Computed values

Formula, Symmetry, Functional, Result
SnPb2SiO8, Cmmm, PBEsol, conventional cell volume 286.0 Å³; number of atoms in the cell 24
Sc4HfTiNb2Ge4, I-42m, PBEsol, conventional cell volume 448.7 Å³; number of atoms in the cell 24
InSi, Cmcm, r²SCAN-L, conventional cell volume (Z = 4) 179.3 Å³; volume per atom 22.42 Å³
Cd2InSn, P21/m, LDA, conventional cell volume (8 atoms) 185.5 Å³
Ag2BeSiTeSe3, P1, r2SCAN, conventional cell volume 189.7 Å³; number of formula units Z 1
GaBr3, R-3c, LDA, "conventional cell volume (hexagonal axes, 24 atoms) 585.0 Å³"
Ti5Ir6Cu, Immm, MACE-MPA-0 (machine-learned potential), conventional cell volume (24 atoms) 352.7 Å³
Ti3Sn, Cmcm, r2SCAN, conventional cell volume (Z = 4) 284.8 Å³; volume per atom 17.80 Å³
L21 NbCo2Al, -, MACE-MPA-0 (machine-learned potential), conventional cell volume 207.5 Å³; number of atoms in the cell 16
La3Zn2, I4/mmm, MACE-MPA-0 (machine-learned potential), conventional cell volume 286.1 Å³; number of formula units Z 2
Al5Ge, Cmmm, r2SCAN, conventional cell volume 194.9 Å³; number of atoms in the cell 12; volume per atom 16.24 Å³
cubic mercury(II) telluride, F-43m, PET-OMAD-S (machine-learned potential), conventional cell volume 277.3 Å³; number of atoms in the cell 8
Hf2Te3, R-3, r2SCAN, conventional cell volume (hexagonal axes) 843.6 Å³; number of formula units Z 6
EuIn2SiGe, I4mm, PBEsol, conventional cell volume 232.6 Å³; number of formula units Z 2; volume per atom 23.26 Å³
Ru2Rh3, P-3m1, r2SCAN, conventional cell volume (5 atoms) 68.25 Å³
LaAlO3, I4/mcm, PET-OMAD-S (machine-learned potential), conventional cell volume 219.5 Å³; number of formula units Z 4